DFT results

We ran DFT (LDA) on SbAsOS2 in No. 36 (remark: doubtful: it includes the strain energy of another functional's geometry) and found that its ΔE_mix vs. Cmc21 As2OS2 and Cmc21 Sb2OS2 is 19.09 meV atom⁻¹.

We ran r2SCAN with spin–orbit coupling on CB electrons in MgAgAs-type YAuPb (remark: The undoped crystal's own electrons and holes change the coefficient by 10 μV/K or more up to 10²⁰ per cm³ at 300 K, up to 10²⁰ at 600 K and up to 10²⁰ at 900 K, and the second set's often at heavier doping and lower temperature too. Those values hang on the overlap, and on giving electrons and holes the same relaxation time. r2SCAN can close a real gap. HSE06 gives these bands no gap) and found that its absolute Seebeck coefficient S(T = 300 K) at doping level N = 1e+18 cm⁻³ is -28 μV/K, its absolute Seebeck coefficient S(T = 300 K) at doping level N = 1e+19 cm⁻³ is -33 μV/K, its absolute Seebeck coefficient S(T = 300 K) at doping level N = 1e+20 cm⁻³ is -64 μV/K and its absolute Seebeck coefficient S(T = 300 K) at doping level N = 1e+21 cm⁻³ is -41 μV/K.

When AgInGeTe4 in No. 82 (600 K) is calculated with r2SCAN+rVV10, the 100 × F_cubic/F_harmonic at classical thermal displacements is 29, the four-phonon scattering as a percentage of all scattering of heat-carrying phonons is 19 and the wave-like tunneling share of κL in percent is 7.

When a vanadium-on-Ta substitution in Hf2TaMoSi2 in No. 26 (site fraction 1/4) is calculated with MS-B86bl (remark: doubtful: it includes the strain energy of another functional's geometry), the substitution energy is 0.0 eV.